{"compound": "amorphous Al3O3N", "system": "C on Al's site, mean over sites", "method": "DFT-HSE06", "remark": "this method failed its lab check in oxides; a learned potential made the glass", "effective Hubbard U in charge state 0 [eV]": -1.22}
{"compound": "NH4TiOF3", "space_group": "Pma2", "method": "DFT-HSE06", "calculated energy band gap [eV]": 4.6}